Q: What does PBEsol give for BiSb3V4O16 in P2?
A: The unit cell volume is 310.6 Å³ and the number of formula units Z is 1.

Task: estimate the r2SCAN result for YAuSi in P6_3/mmc, hexagonal.
Answer: unit cell volume 124.1 Å³ and number of formula units Z 2

Task: estimate the PET-OMAD-S (machine-learned potential) result for YPd2Si2 in I4/mmm, tetragonal.
Answer: unit cell volume (Z = 2) 166.3 Å³ and volume per atom 16.63 Å³

Q: What does MACE-MPA-0 (machine-learned potential) give for MgCu2-type LaCo2?
A: The unit cell volume (Z = 8) is 393.7 Å³.

Q: What does r2SCAN give for HfZr2N2 in Immm, orthorhombic?
A: The unit cell volume (10 atoms) is 144.1 Å³.

Task: estimate the SevenNet-l3i5 (machine-learned potential) result for Y3Al4Ge2 in P-62m, hexagonal.
Answer: unit cell volume (Z = 1) 184.4 Å³

Task: estimate the PBEsol result for Y4RuPt3 in P4/mmm, tetragonal.
Answer: unit cell volume 160.9 Å³, number of atoms in the cell 8 and volume per atom 20.11 Å³

Q: What does PBEsol give for CaAgAl3 in I4mm, tetragonal?
A: The unit cell volume is 201.6 Å³ and the number of formula units Z is 2.